{"compound": "ZnMn4Se8", "space_group": "F-43m", "method": "r2SCAN meta-GGA", "theoretical insulating-spin bandgap [eV]": 0.92}